First-principles data

Formula  Symmetry  Method  Energy offset between the first and second valence bands [eV]
Ba2MgBi2 intermetallic  #36  r2SCAN+rVV10  0.05
NaAlPo2  #140  r2SCAN+rVV10  0.10
FrLuO2  P63/mmc  DFT-r2SCAN  0.18
CsKTiSe3 (cesium potassium titanium selenide)  #12  r2SCAN+rVV10  0.00
C5H4LiNO3S  #2  r2SCAN+rVV10  0.01
ZnAl2S4 (zinc aluminum sulfide)  #227  DFT-r2SCAN  0.00
Tl2PaTaO6 (thallium protactinium tantalum oxide)  #225  DFT-r2SCAN  0.84
C13H17ClN4O4  P21  r2SCAN+rVV10  0.00
C12H13ClN2O4  #4  r2SCAN+rVV10  0.00
ordered Ba0.2Ca0.8Se  #12  r2SCAN+rVV10  0.00
kovdorskite (Mg2(PO4)(OH)·3H2O)  -  DFT-r2SCAN  0.00
PrMoO4Cl  #14  DFT-r2SCAN  0.02
RbPaOSe2  #11  r2SCAN+rVV10  0.01
K4GaCl5 (potassium gallium chloride)  #87  r2SCAN+rVV10  1.71
Rb2TeS4  C2/m  r2SCAN+rVV10  0.35
CaYAuS3 (calcium yttrium gold sulfide)  #63  DFT-r2SCAN  0.01
Ba8H2As4O  #139  r2SCAN+rVV10  0.00
RbH2Cl3  #15  DFT-r2SCAN  0.00
MnS2 (manganese sulfide)  #14  DFT-r2SCAN  0.00
CuGa2Te3I  Cm  r2SCAN+rVV10  0.13
CdCON2H4Cl2  #2  r2SCAN+rVV10  0.01
LiPb2GaCl6 (lithium lead gallium chloride)  #146  r2SCAN+rVV10  0.82
KNa2Tl3F6  C2/m  DFT-r2SCAN  0.25
ordered SnTe0.2Se0.8  #79  r2SCAN+rVV10  0.29